DFT results

NaY(PO4)F in C2/m, S incorporated on the F sublattice, at the defect's most favorable μ limit | r2SCAN with HSE06 band edges (remark: further charges may be stable) | formation energy with Fermi level in mid gap 2.59 eV
K3B6O10Br in R3m, Br antisite on the O site, 9b site (0.22, 0.78, 0.49), under growth conditions most favorable to the defect | r2SCAN with HSE06 band edges | formation energy with Fermi level in mid gap 3.31 eV
AgBi2InS5 in Cmc2_1, In antisite on the Bi site, Wyckoff position 4a at (0, 0.35, 0.28), chemical potentials most favourable to the defect | r2SCAN with HSE06 band edges (remark: further charges may be stable) | formation energy with Fermi level in mid gap 1.10 eV
RbAlSiO4 in Pna2_1, Ti incorporated on the Al sublattice, at the defect's most favorable μ limit | r2SCAN with HSE06 band edges | formation energy with Fermi level in mid gap -0.42 eV
wolframite-type ScTaO4 in P2/c, interstitial O, in the growth that favours it most | r2SCAN with HSE06 band edges | formation energy with Fermi level in mid gap 2.26 eV
BiMgVO5 in P21/c, Cr on Mg's site, in the growth that favours it most | r2SCAN with HSE06 band edges (remark: further charges may be stable) | formation energy with Fermi level in mid gap -0.33 eV
SrGa2Ge2O8 in P21/c, F on O's site, site 4e at 0.42 0.2 0.58, in the growth that favours it most | r2SCAN with HSE06 band edges | formation energy with Fermi level in mid gap 0.64 eV
orthorhombic strontium stannate in Pnma, Sn self-interstitial, at the defect's most favorable μ limit | r2SCAN with HSE06 band edges (remark: further charges may be stable) | formation energy with Fermi level in mid gap 3.57 eV